Ca5Si7 in No. 189
functional: r²SCAN
E_f: -0.49 eV atom⁻¹

PtSc4Si4 in No. 12
functional: r²SCAN
atomic volume: 17.7 Å^3/atom

AlCuNi in No. 63
functional: r²SCAN
E_f: -0.41 eV atom⁻¹

Al4ZnPt3Sr2 in No. 115
functional: r²SCAN
mean Bader charge on strontium atoms: 1.40 e
mean Bader charge on platinum atoms: -2.83 e
mean Bader charge on zinc atoms: -0.73 e
mean Bader charge on aluminum atoms: 1.61 e

AgCoTi2 in No. 123
functional: r²SCAN
plasma energy ħω_p: 4.13 eV
v_F,rms: 3.53 ×10⁵ m/s
resistivity–mean free path product (ρλ): 11.0 ×10⁻¹⁶ Ω m²
ħω_p,min: 3.75 eV
Drude plasma energy (maximum over directions): 4.31 eV
ρ_0λ along the best axis: 9.85 ×10⁻¹⁶ Ω m²

MnCoP2O7 in No. 1, 300 K
functional: r2SCAN+U
frequency ω at which the normalized cumulative κ_L reaches 90%: 366 cm^-1

BiAlPt2Zr2 in No. 122, 600 K
functional: r²SCAN
50% thermal conductivity accumulation frequency at 100 nm grain size: 55 cm^-1
90% thermal conductivity accumulation frequency at 100 nm grain size: 99 cm^-1

Hf2InSb3 in P-4m2
functional: r²SCAN
occupied Sb 5s band center relative to the Fermi level: -9.42 eV
occupation n_5p per Sb atom: 3.5
occupied Sb 5p band center relative to the Fermi level: -2.94 eV

Ba2La2NiTe2O12 in R-3, neutral O vacancy (next to 1 Te), 38-atom cell
functional: r²SCAN
net spin magnetization integrated over the cell: 4 μB
largest atomic spin magnetic moment: 1.690 μB

Ni2Zn3Si in Fd-3m, neutral Zn vacancy, Zn-rich
functional: r²SCAN
formation energy without structural relaxation: 1.31 eV
ΔM_tot: 0.0 μB

TaGaO4 in No. 65
functional: LDA
atomic volume: 10.6 Å^3/atom

Cd5Mg2STe6 in No. 8, neutral Mg_Cd center (site 1 of 5), 28-atom host supercell
functional: HSE06
calculated largest energy gap near the Fermi level: 1.836 eV
calculated energy separation between the highest filled and lowest empty states: 1.836 eV

V2AuTe6 in No. 12
functional: r2SCAN+rVV10
elastic constant C44: 21.1 GPa
elastic constant C55: 24.0 GPa
elastic constant C66: 18.6 GPa
elastic constant C15: -2.4 GPa
elastic constant C25: 0.2 GPa
elastic constant C35: 8.8 GPa

NbZrBa2O6 in No. 123, superlattice with 1/1 periodicity
functional: PBEsol+DMFT
largest screened d-shell local moment in the paramagnetic phase: 0.358 μB
maximum short-time (τ = 0) d-shell moment: 1.471 μB
effective mass enhancement: 1.353

RhScP in No. 62
functional: r²SCAN
elastic constant C44: 104 GPa
elastic constant C55: 101 GPa
elastic constant C66: 106 GPa

In2Ga3As4Sb in No. 8
functional: r²SCAN
⟨d⟩ from the In site to its 4 NNs: 2.671 Å